First-principles data

InRhCe (space group P$\bar{6}$2m)
functional: r2SCAN meta-GGA
distance to the convex hull: 34 meV atom⁻¹
atomisation energy per atom: 4.72 eV per atom
D(E$_F$): 1.54 per eV per atom
Sommerfeld parameter γ from the bare DOS at E$_F$: 10.92 mJ/(mol K²)
crystal density: 8.88 g/cm^3

denningite-type MnCuTe$_4$O$_{10}$
functional: r²SCAN+U
vibrational contribution to the entropy at 50 K: 37 J/(mol K)
vibrational contribution to the entropy at 100 K: 110 J/(mol K)
vibrational contribution to the entropy at 200 K: 251 J/(mol K)
vibrational contribution to the entropy at 298 K: 365 J/(mol K)
vibrational contribution to the entropy at 600 K: 606 J/(mol K)
vibrational contribution to the entropy at 1000 K: 802 J/(mol K)

Ba2Pt4AgGe3 (space group P-4m2)
functional: r2SCAN meta-GGA
distance to the convex hull: 71 meV atom⁻¹
atomisation energy per atom: 4.83 eV per atom
D(E$_F$): 0.50 per eV per atom
Sommerfeld parameter γ from the bare DOS at E$_F$: 11.8 mJ/(mol K²)
crystal density: 10.78 g/cm^3
E$_{form}$ (SOC): -0.670 eV per atom

infinite-layer SrCuO2 (space group P4/mmm)
functional: PBEsol+DMFT
electronic specific heat coefficient: 2.764 mJ/(mol K²)

a-Ta$_2$O$_5$-Y$_2$O$_3$-TiO$_2$ (29.5 mol% Y$_2$O$_3$ and 9.5 mol% TiO$_2$, balance Ta$_2$O$_5$)
functional: r²SCAN+rVV10
remark: a learned potential made the glass
S$_{vib}$ at T = 300 K: 2.48 k_B per atom
zero point energy E$_{ZP}$: 69.3 meV atom⁻¹

V$_3$S$_4$ (space group C2/m)
functional: r2SCAN meta-GGA
distance to the convex hull: 0.0 meV atom⁻¹
atomisation energy per atom: 4.99 eV per atom
D(E$_F$): 0.07 per eV per atom
Sommerfeld parameter γ from the bare DOS at E$_F$: 1.19 mJ/(mol K²)
crystal density: 4.01 g/cm^3

Mn$_{10}$Co$_3$N$_{13}$ (space group R3m)
functional: r²SCAN, harmonic
vib. entropy (298 K, r2SCAN): 497 J/(mol K)
highest Γ-point phonon frequency without LO-TO splitting (r2SCAN): 653 cm-1
most negative vibrational frequency with the r2SCAN meta-GGA (0 if all frequencies are real): 0 cm-1
lowest zone-centre optical mode frequency calculated with r2SCAN (negative if imaginary): 36 cm-1
avg. phonon freq. (DFT, r2SCAN): 330 cm-1
vibrational zero-point energy at the r²SCAN level: 61.4 meV atom⁻¹

Tl$_5$I$_5$Br (space group C2/m)
functional: r²SCAN+rVV10
distance to the convex hull: 67 meV atom⁻¹
atomisation energy per atom: 2.50 eV per atom
D(E$_F$): 0.37 per eV per atom
Sommerfeld parameter γ from the bare DOS at E$_F$: 9.6 mJ/(mol K²)
crystal density: 6.39 g/cm^3
E$_{form}$ (SOC): -0.572 eV per atom

AlNb$_2$C (space group R$\bar{3}$m)
functional: PBEsol+DMFT
electronic specific heat coefficient: 5.500 mJ/(mol K²)
measured: AlNb2C (MAX phase, P63/mmc): Sommerfeld coefficient = 6 mJ/(mol K²) (low-temperature heat capacity)

TaAu4 (space group I4/mmm)
functional: r2SCAN meta-GGA
distance to the convex hull: 0.0 meV atom⁻¹
atomisation energy per atom: 4.39 eV per atom
D(E$_F$): 0.40 per eV per atom
Sommerfeld parameter γ from the bare DOS at E$_F$: 4.70 mJ/(mol K²)
crystal density: 18.42 g/cm^3
E$_{form}$ (SOC): -0.077 eV per atom

ZnPdNd (space group P$\bar{6}$2m)
functional: r2SCAN meta-GGA
distance to the convex hull: 12 meV atom⁻¹
D(E$_F$): 0.63 per eV per atom
Sommerfeld parameter γ from the bare DOS at E$_F$: 4.47 mJ/(mol K²)
crystal density: 8.39 g/cm^3

ScTiGe (space group P4/nmm)
functional: PBEsol+DMFT
electronic specific heat coefficient: 7.380 mJ/(mol K²)

EuAg2 (space group Imma)
functional: r2SCAN meta-GGA
distance to the convex hull: 0.0 meV atom⁻¹
atomisation energy per atom: 2.94 eV per atom
D(E$_F$): 0.45 per eV per atom
Sommerfeld parameter γ from the bare DOS at E$_F$: 3.15 mJ/(mol K²)
crystal density: 8.40 g/cm^3

AuPd$_2$Y$_3$ (space group P2$_1$/m)
functional: r2SCAN meta-GGA
distance to the convex hull: 0.0 meV atom⁻¹
atomisation energy per atom: 4.93 eV per atom
D(E$_F$): 0.64 per eV per atom
Sommerfeld parameter γ from the bare DOS at E$_F$: 9.00 mJ/(mol K²)
crystal density: 8.20 g/cm^3
E$_{form}$ (SOC): -0.948 eV per atom

CaF2-type NiSi$_2$, +2.25% shear strain between [110] and [001]
functional: PBEsol+DMFT
electronic specific heat coefficient: 2.106 mJ/(mol K²)

ordered RhGe$_{0.25}$Si$_{0.75}$ (space group Pm)
functional: r2SCAN meta-GGA
distance to the convex hull: 10 meV atom⁻¹
atomisation energy per atom: 5.72 eV per atom
D(E$_F$): 0.32 per eV per atom
Sommerfeld parameter γ from the bare DOS at E$_F$: 1.50 mJ/(mol K²)
crystal density: 8.43 g/cm^3

SrRb$_2$P$_2$O$_6$ (space group C2/m)
functional: r2SCAN meta-GGA
constant-volume heat capacity at 50 K: 65 J/(mol K)
constant-volume heat capacity at 100 K: 121 J/(mol K)
constant-volume heat capacity at 200 K: 175 J/(mol K)
constant-volume heat capacity at 298 K: 204 J/(mol K)
constant-volume heat capacity at 600 K: 246 J/(mol K)
constant-volume heat capacity at 1000 K: 263 J/(mol K)

Mo$_2$V$_4$N$_3$ (space group C2)
functional: PBEsol+DMFT
electronic specific heat coefficient: 22.500 mJ/(mol K²)

Ni$_3$Ba$_2$O$_8$ (space group C2/m)
functional: r²SCAN+U
constant-volume heat capacity at 50 K: 39 J/(mol K)
constant-volume heat capacity at 100 K: 92 J/(mol K)
constant-volume heat capacity at 200 K: 186 J/(mol K)
constant-volume heat capacity at 298 K: 242 J/(mol K)
constant-volume heat capacity at 600 K: 299 J/(mol K)
constant-volume heat capacity at 1000 K: 315 J/(mol K)

TiPd$_2$Te$_6$ (space group C2/m)
functional: r²SCAN+rVV10
distance to the convex hull: 82 meV atom⁻¹
atomisation energy per atom: 3.63 eV per atom
D(E$_F$): 0.58 per eV per atom
Sommerfeld parameter γ from the bare DOS at E$_F$: 12.24 mJ/(mol K²)
crystal density: 6.96 g/cm^3
E$_{form}$ (SOC): -0.430 eV per atom

In$_2$CdSc (space group P4/mmm)
functional: r²SCAN, harmonic, at constant volume
isochoric heat capacity at 298 K from r2SCAN harmonic lattice dynamics: 96.8 J/(mol K)

SnAl$_2$Co$_2$ (space group P$\bar{3}$m1)
functional: PBEsol+DMFT
electronic specific heat coefficient: 10.335 mJ/(mol K²)

ZnAu$_3$Sr (space group I4mm)
functional: r2SCAN meta-GGA
distance to the convex hull: 56 meV atom⁻¹
atomisation energy per atom: 3.26 eV per atom
D(E$_F$): 0.38 per eV per atom
Sommerfeld parameter γ from the bare DOS at E$_F$: 4.50 mJ/(mol K²)
crystal density: 11.17 g/cm^3
E$_{form}$ (SOC): -0.543 eV per atom

DyFe3B2 (space group P6/mmm), +4.5% shear strain between [11-20] and [0001]
functional: PBEsol+DMFT
electronic specific heat coefficient: 28.170 mJ/(mol K²)

In$_2$Pd$_{13}$ (space group P$\bar{1}$)
functional: r2SCAN meta-GGA
distance to the convex hull: 19 meV atom⁻¹
atomisation energy per atom: 4.13 eV per atom
D(E$_F$): 1.14 per eV per atom
Sommerfeld parameter γ from the bare DOS at E$_F$: 40.2 mJ/(mol K²)
crystal density: 11.53 g/cm^3

RuCo$_5$Sc$_6$ (space group Immm)
functional: r2SCAN meta-GGA
distance to the convex hull: 10 meV atom⁻¹
atomisation energy per atom: 4.85 eV per atom
D(E$_F$): 0.26 per eV per atom
Sommerfeld parameter γ from the bare DOS at E$_F$: 7.3 mJ/(mol K²)
crystal density: 5.89 g/cm^3

TiZrSe$_3$Te (space group Cm), at 4.5 GPa
functional: PBEsol+DMFT
electronic specific heat coefficient: 2.970 mJ/(mol K²)

Sc4MgSnC2 (space group P-6m2)
functional: r2SCAN meta-GGA
distance to the convex hull: 98 meV atom⁻¹
atomisation energy per atom: 5.15 eV per atom
D(E$_F$): 0.37 per eV per atom
Sommerfeld parameter γ from the bare DOS at E$_F$: 7.04 mJ/(mol K²)
crystal density: 3.82 g/cm^3
E$_{form}$ (SOC): -0.613 eV per atom

Co$_3$Ru$_4$W (space group Cmm2), at 1.5 GPa
functional: PBEsol+DMFT
electronic specific heat coefficient: 33.760 mJ/(mol K²)

LiB$_{13}$C$_2$ (space group Imma)
functional: r2SCAN meta-GGA
constant-volume heat capacity at 50 K: 5 J/(mol K)
constant-volume heat capacity at 100 K: 26 J/(mol K)
constant-volume heat capacity at 200 K: 99 J/(mol K)
constant-volume heat capacity at 298 K: 179 J/(mol K)
constant-volume heat capacity at 600 K: 310 J/(mol K)
constant-volume heat capacity at 1000 K: 363 J/(mol K)

cubic Laves phase Os$_2$La
functional: r2SCAN meta-GGA
distance to the convex hull: 87 meV atom⁻¹
atomisation energy per atom: 6.75 eV per atom
D(E$_F$): 1.07 per eV per atom
Sommerfeld parameter γ from the bare DOS at E$_F$: 7.59 mJ/(mol K²)
crystal density: 14.98 g/cm^3
E$_{form}$ (SOC): -0.056 eV per atom

TiNb4B6 (space group Cmmm)
functional: r2SCAN meta-GGA
distance to the convex hull: 14 meV atom⁻¹
atomisation energy per atom: 7.05 eV per atom
D(E$_F$): 0.20 per eV per atom
Sommerfeld parameter γ from the bare DOS at E$_F$: 5.2 mJ/(mol K²)
crystal density: 6.87 g/cm^3